First-principles data

When LaO4Ta (P2/c, monoclinic) (calculated at 300 K) is calculated with r2SCAN, the force from third-order IFCs as % of that from second-order IFCs at classical thermal displacements is 14, the four-phonon percentage of the total scattering rate of heat-carrying phonons is 4 and the percentage contribution of tunneling to thermal conductivity is 5.
We ran r2SCAN+rVV10 on BiTe2Tl (R-3m, rhombohedral) (calculated at 300 K) and found that its force from third-order IFCs as % of that from second-order IFCs at classical thermal displacements is 26, its four-phonon percentage of the total scattering rate of heat-carrying phonons is 16 and its percentage contribution of tunneling to thermal conductivity is 11.
When As3Ge3K (Pnma, orthorhombic) (calculated at 300 K) is calculated with r2SCAN+rVV10, the force from third-order IFCs as % of that from second-order IFCs at classical thermal displacements is 16, the four-phonon percentage of the total scattering rate of heat-carrying phonons is 10 and the percentage contribution of tunneling to thermal conductivity is 4.
We ran r2SCAN+U on FFeO (P42/m, tetragonal) (calculated at 600 K) and found that its force from third-order IFCs as % of that from second-order IFCs at classical thermal displacements is 22, its four-phonon percentage of the total scattering rate of heat-carrying phonons is 12 and its percentage contribution of tunneling to thermal conductivity is 16.
When SbTeI (C2/m) (at 300 K) is calculated with r2SCAN+rVV10, the force from third-order IFCs as % of that from second-order IFCs at classical thermal displacements is 19, the four-phonon percentage of the total scattering rate of heat-carrying phonons is 12 and the percentage contribution of tunneling to thermal conductivity is 5.
When CuLa2S5Ti (Cmc21, orthorhombic) (calculated at 300 K) is calculated with r2SCAN, the force from third-order IFCs as % of that from second-order IFCs at classical thermal displacements is 18, the four-phonon percentage of the total scattering rate of heat-carrying phonons is 6 and the percentage contribution of tunneling to thermal conductivity is 6.
When V3OF5 (C2/m) (at 300 K) is calculated with r2SCAN+U, the force from third-order IFCs as % of that from second-order IFCs at classical thermal displacements is 19, the four-phonon percentage of the total scattering rate of heat-carrying phonons is 9 and the percentage contribution of tunneling to thermal conductivity is 6.
When YSiF7 (P21) (at 600 K) is calculated with r2SCAN, the force from third-order IFCs as % of that from second-order IFCs at classical thermal displacements is 20, the four-phonon percentage of the total scattering rate of heat-carrying phonons is 34 and the percentage contribution of tunneling to thermal conductivity is 39.
We ran r2SCAN on monoclinic Ba2MgO7Si2 (calculated at 300 K) and found that its force from third-order IFCs as % of that from second-order IFCs at classical thermal displacements is 15, its four-phonon percentage of the total scattering rate of heat-carrying phonons is 5 and its percentage contribution of tunneling to thermal conductivity is 11.
We ran r2SCAN+U on CoCrMnO4 (P4122, tetragonal) (calculated at 300 K) and found that its force from third-order IFCs as % of that from second-order IFCs at classical thermal displacements is 15, its four-phonon percentage of the total scattering rate of heat-carrying phonons is 3 and its percentage contribution of tunneling to thermal conductivity is 2.
When Cs2Ge3O9Ti (P63/m, hexagonal) (calculated at 300 K) is calculated with r2SCAN, the force from third-order IFCs as % of that from second-order IFCs at classical thermal displacements is 17, the four-phonon percentage of the total scattering rate of heat-carrying phonons is 15 and the percentage contribution of tunneling to thermal conductivity is 25.
We ran r2SCAN+rVV10 on CuAu-type In0.5Ga0.5As (calculated at 600 K) and found that its force from third-order IFCs as % of that from second-order IFCs at classical thermal displacements is 24, its four-phonon percentage of the total scattering rate of heat-carrying phonons is 21 and its percentage contribution of tunneling to thermal conductivity is 1.
When Ca3CuRhO6 (C2/c) (at 600 K) is calculated with r2SCAN, the force from third-order IFCs as % of that from second-order IFCs at classical thermal displacements is 23, the four-phonon percentage of the total scattering rate of heat-carrying phonons is 13 and the percentage contribution of tunneling to thermal conductivity is 31.
We ran r2SCAN+U on SrFe2(SeO3)4 (P2/m) (at 300 K) and found that its force from third-order IFCs as % of that from second-order IFCs at classical thermal displacements is 15, its four-phonon percentage of the total scattering rate of heat-carrying phonons is 12 and its percentage contribution of tunneling to thermal conductivity is 10.
When GdO6Y3 (C2, monoclinic) (calculated at 600 K) is calculated with r2SCAN, the force from third-order IFCs as % of that from second-order IFCs at classical thermal displacements is 20, the four-phonon percentage of the total scattering rate of heat-carrying phonons is 4 and the percentage contribution of tunneling to thermal conductivity is 16.
We ran r2SCAN on SrIn2O4 (Fd-3m) (at 600 K) and found that its force from third-order IFCs as % of that from second-order IFCs at classical thermal displacements is 24, its four-phonon percentage of the total scattering rate of heat-carrying phonons is 8 and its percentage contribution of tunneling to thermal conductivity is 14.